Simulation summary

r2SCAN gives intermetallic Sc2ZrCu3 in P4/mmm a volume per atom of 17.1 Å^3/atom.

r2SCAN gives the chromium tantalum sulfide CrTa4S8 in P6_3/mmc a mean Bader basin volume V_Bader of Cr of 9.9 Å3, a mean Bader basin volume V_Bader of Ta of 13.1 Å3 and a mean Bader basin volume V_Bader of S of 21.3 Å3.

LDA gives Pb2SnSiP4 in I-4 (remark: doubtful: the gap is so narrow that the bands may be crossed or inverted) a theoretical energy gap of 0.06 eV.

r2SCAN gives BaNiIrZn in R3m a Drude plasma energy ħΩ_p of 3.36 eV, a v_F,rms of 3.78 ×10⁵ m/s, a λ × ρ_0 of 18.8 ×10⁻¹⁶ Ω m², a smallest principal plasma frequency of 2.08 eV, a maximum plasma frequency of 3.85 eV and a resistivity scaling figure of merit ρλ for the best axis of 14.1 ×10⁻¹⁶ Ω m².

HSE06 predicts that a (0 1 0) slab of C4H8Li2O8 in P-1 (outermost layer a half layer of H, subsurface a half layer of Li, O, a half layer of H and O, from the bulk band edges) has an E_vac − E_CBM of 0.12 eV.

r²SCAN+rVV10 shifted to the HSE06 gap gives C5H12Br3Cu2N in P-1 a refractive index n for 589 nm light polarised normal to (001) of 1.79, a real part of the refractive index at 589 nm with the electric field 5° off the b axis of 1.83 and a n(589 nm) nearly ⊥ bc of 1.84.

RPA@r²SCAN predicts that the yttrium scandium germanide YScGe2 in Pm has a ΔH_mix relative to ScGe (Cmcm) and YGe (Cmcm) of 26.72 meV per atom.

r2SCAN predicts that the hafnium titanium germanide HfTiGe4 in Amm2 has a magnitude of C_Q(Ti) of 2.78 MHz and a highest Ti NQR frequency of 0.567 MHz.

HSE06 gives C16H13ClN2O3 in Cc a theoretical smallest direct gap of 3.34 eV and a theoretical fundamental gap including spin–orbit effects of 3.21 eV.

r²SCAN+rVV10 gives the strontium cerium sulfide SrCe3S6 in P2_1/m a magnetization M of 0.20 μ_B/atom.

r²SCAN + SOC gives the yttrium scandium selenide YScSe3 in Cmcm a r2SCAN-calculated gap including spin-orbit effects of 0.45 eV.

r2SCAN gives the lanthanum nickel tin germanide La2Ni3SnGe4 in P-4m2 a mean Bader basin volume V_Bader of La of 21.2 Å3, a mean Bader basin volume V_Bader of Ni of 15.1 Å3, a mean Bader basin volume V_Bader of Sn of 21.7 Å3 and a mean Bader basin volume V_Bader of Ge of 19.0 Å3.